First-principles data

At the r2SCAN with HSE06 band edges level, the point defect Zr(Bi) in SnBiSbO₆ (P3̄1c) (in the growth that favours it most) shows a formation energy (charge +1, Fermi level at VBM) of -0.56 eV and a formation energy (charge -1, Fermi level at VBM) of 5.28 eV.

At the r2SCAN with HSE06 band edges level, P on S's site in BiIrS (P213) (in the growth that favours it most) shows a formation energy (charge 0, Fermi level at VBM) of 1.69 eV and a formation energy (charge -1, Fermi level at VBM) of 1.71 eV.

According to r2SCAN with HSE06 band edges, O on N's site in SrNH (Pnma) (in the growth that favours it most) has a formation energy (charge -1, Fermi level at VBM) of 3.67 eV.

At the r2SCAN with HSE06 band edges level, the point defect V(N) in Mg₃SrSiN₄ (I4₁/a) (site 16f at 0.05 0.08 0.2, in the growth that favours it most) (remark: further charges may be stable) shows a formation energy (charge +3, Fermi level at VBM) of -2.43 eV, a formation energy (charge +2, Fermi level at VBM) of -1.94 eV, a formation energy (charge +1, Fermi level at VBM) of -0.88 eV, a formation energy (charge 0, Fermi level at VBM) of 2.53 eV and a formation energy (charge -1, Fermi level at VBM) of 6.51 eV.

At the r2SCAN with HSE06 band edges level, the point defect Si(Ga) in AlGaZnO₄ (Imma) (in the growth that favours it most) shows a formation energy (charge +1, Fermi level at VBM) of -2.99 eV and a formation energy (charge 0, Fermi level at VBM) of 2.06 eV.

According to r2SCAN+rVV10 with HSE06 band edges, the point defect Mg(Cu) in SnMgCu₂Te₄ (I4̄) (site 2c at 0 0.5 0.25, in the growth that favours it most) has a formation energy (charge +1, Fermi level at VBM) of 0.03 eV and a formation energy (charge 0, Fermi level at VBM) of 0.72 eV.

According to r2SCAN with HSE06 band edges, the point defect Mg(Y) in cubic double perovskite TaYBa₂O₆ (in the growth that favours it most) (remark: The perfect crystal gains by a distortion that a defect or a carrier set off in another calculation, so it is probably unstable at 0 K, and these numbers are for the undistorted form) has a formation energy (charge -1, Fermi level at VBM) of 2.00 eV.

According to r2SCAN with HSE06 band edges, the point defect Seᵢ in Zn₃Se₂S (Cc) (in the growth that favours it most) has a formation energy (charge -1, Fermi level at VBM) of 5.92 eV.

At the r2SCAN with HSE06 band edges level, the point defect V(P) in Zn₄KP₃ (R3̄m) (site 6c at 0 0 0.27, in the growth that favours it most) (remark: further charges may be stable) shows a formation energy (charge +3, Fermi level at VBM) of 0.94 eV, a formation energy (charge +1, Fermi level at VBM) of 0.66 eV and a formation energy (charge 0, Fermi level at VBM) of 1.84 eV.

At the r2SCAN with HSE06 band edges level, the point defect Fe(Li) in PrLiO₂ (P2₁/c) (in the growth that favours it most) (remark: further charges may be stable) shows a formation energy (charge -3, Fermi level at VBM) of 16.36 eV.

At the r2SCAN with HSE06 band edges level, the point defect Mg(Cu) in rhombohedral beta-CuSCN (in equilibrium with the phases into which the crystal would decompose) (remark: further charges may be stable) shows a formation energy (charge +1, Fermi level at VBM) of 0.43 eV and a formation energy (charge -1, Fermi level at VBM) of 3.08 eV.

According to r2SCAN with HSE06 band edges, the point defect V(B) in CoBO₃ (R3̄c) (in equilibrium with the phases into which the crystal would decompose) has a formation energy (charge -1, Fermi level at VBM) of 5.16 eV and a formation energy (charge -2, Fermi level at VBM) of 8.02 eV.